Simulation summary

PBEsol predicts that B2NP (I-42d) (+0.5% biaxial strain in the (110) plane) has a unit-cell parameter a of 4.112 Å, a lattice constant c of 8.111 Å, a calculated density of 3.225 g/cc, an average nearest-neighbor distance of 1.708 Å, a minimum first-shell distance around N of 1.633 Å and a longest center-to-vertex distance in the N coordination polyhedron of 1.638 Å.
r2SCAN+rVV10 gives Ag₂PdI₄ (No. 64) a total magnetic moment per atom of 0.00 μB per atom.
r2SCAN gives La2NiAgSn2 (P3m1) a total magnetic moment per atom of 0.00 μB per atom.
HSE06 predicts that CdIBr (Pmmn) has a calculated bandgap of 2.99 eV.